## Zr2BeGeTe in No. 187, element: Ge
r2SCAN+rVV10, harmonic, at constant volume results
CV(298 K) from r2SCAN harmonic phonons: 109.0 J/(mol K)

## Ag2ZnSiS4 in No. 1
r2SCAN, harmonic, at constant volume results
CV(298 K) from r2SCAN harmonic phonons: 176.8 J/(mol K)

## MnFeNi2B4 in No. 25
r2SCAN, harmonic, at constant volume results
CV(298 K) from r2SCAN harmonic phonons: 144.8 J/(mol K)

## Ca3Al3N5 in No. 2
r2SCAN+rVV10, harmonic, at constant volume results
CV(298 K) from r2SCAN harmonic phonons: 196 J/(mol K)

## AgZn3AuO5 in Cm
r2SCAN, harmonic, at constant volume results
CV(298 K) from r2SCAN harmonic phonons: 200 J/(mol K)

## double perovskite La2MgGeO6
r2SCAN, harmonic, at constant volume results
CV(298 K) from r2SCAN harmonic phonons: 194 J/(mol K)

## ordered Mg0.25Zn0.75Se in No. 121, element: Mg
r2SCAN+rVV10, harmonic, at constant volume results
CV(298 K) from r2SCAN harmonic phonons: 46.8 J/(mol K)

## Pt3Te8 in No. 148
r2SCAN+rVV10, harmonic, at constant volume results
CV(298 K) from r2SCAN harmonic phonons: 268 J/(mol K)

## ScAgSn in No. 189
r2SCAN, harmonic, at constant volume results
CV(298 K) from r2SCAN harmonic phonons: 72.0 J/(mol K)

## melilite-type Sr2ZnGe2OS6
r2SCAN+rVV10, harmonic, at constant volume results
CV(298 K) from r2SCAN harmonic phonons: 264 J/(mol K)

## ScAsS in No. 62
r2SCAN, harmonic, at constant volume results
CV(298 K) from r2SCAN harmonic phonons: 68.7 J/(mol K)

## Nb2AlC MAX phase in P63/mmc
r2SCAN, harmonic, at constant volume results
CV(298 K) from r2SCAN harmonic phonons: 80.4 J/(mol K)
experiment: heat capacity 86 J/(mol K) (ceramic, 298 K)

## 4H-Ag in No. 194
r2SCAN, harmonic, at constant volume results
CV(298 K) from r2SCAN harmonic phonons: 24.4 J/(mol K)
experiment: Ag (fcc, Fm-3m): heat capacity 25.2 J/(mol K) (293 K)

## AlPO4 in No. 2
r2SCAN, harmonic, at constant volume results
CV(298 K) from r2SCAN harmonic phonons: 89.4 J/(mol K)
experiment: AlPO4 (berlinite, P3121): heat capacity 93.18 J/(mol K) (298.15 K)

## KWO3 in No. 221
r2SCAN+rVV10, harmonic, at constant volume results
CV(298 K) from r2SCAN harmonic phonons: 96.0 J/(mol K)

## ZnMn2Se4 in No. 227
r2SCAN, harmonic, at constant volume results
CV(298 K) from r2SCAN harmonic phonons: 166.6 J/(mol K)

## NiGaSi in F-43m, element: Ni
r2SCAN, harmonic, at constant volume results
CV(298 K) from r2SCAN harmonic phonons: 67.8 J/(mol K)

## CaY2Po4 in C2/m
r2SCAN+rVV10, harmonic, at constant volume results
CV(298 K) from r2SCAN harmonic phonons: 170.8 J/(mol K)

## LaBiTh2O4 in No. 129
r2SCAN, harmonic, at constant volume results
CV(298 K) from r2SCAN harmonic phonons: 173.6 J/(mol K)

## Ag2CdGeS4 in No. 31
r2SCAN+rVV10, harmonic, at constant volume results
CV(298 K) from r2SCAN harmonic phonons: 182.4 J/(mol K)

## TaNi5Te2 in I4/mmm
r2SCAN+rVV10, harmonic, at constant volume results
CV(298 K) from r2SCAN harmonic phonons: 186.4 J/(mol K)

## NiMn5N5 in No. 12
r2SCAN, harmonic, at constant volume results
CV(298 K) from r2SCAN harmonic phonons: 221 J/(mol K)

## Cu4Zn3Ga2 in R-3m
r2SCAN, harmonic, at constant volume results
CV(298 K) from r2SCAN harmonic phonons: 214.2 J/(mol K)

## Ti2GeO6 in I41/amd
r2SCAN, harmonic, at constant volume results
CV(298 K) from r2SCAN harmonic phonons: 161.1 J/(mol K)

## thortveitite-type In2Si2O7
r2SCAN, harmonic, at constant volume results
CV(298 K) from r2SCAN harmonic phonons: 186 J/(mol K)

## ZnTi4Se8I in No. 160
r2SCAN+rVV10, harmonic, at constant volume results
CV(298 K) from r2SCAN harmonic phonons: 332 J/(mol K)

## CaRh4Ge2 in No. 136
r2SCAN, harmonic, at constant volume results
CV(298 K) from r2SCAN harmonic phonons: 163.8 J/(mol K)

## Lu2IrO6 in No. 136
r2SCAN, harmonic, at constant volume results
CV(298 K) from r2SCAN harmonic phonons: 174.6 J/(mol K)

## YCl in No. 166
r2SCAN+rVV10, harmonic, at constant volume results
CV(298 K) from r2SCAN harmonic phonons: 47.4 J/(mol K)

## LaAgOS in P4/nmm, element: Ag
r2SCAN, harmonic, at constant volume results
CV(298 K) from r2SCAN harmonic phonons: 90.8 J/(mol K)

## Sr8CeZr7O24 in No. 2
r2SCAN, harmonic, at constant volume results
CV(298 K) from r2SCAN harmonic phonons: 824 J/(mol K)

## MgCrB4 in Pbam
r2SCAN, harmonic, at constant volume results
CV(298 K) from r2SCAN harmonic phonons: 92.4 J/(mol K)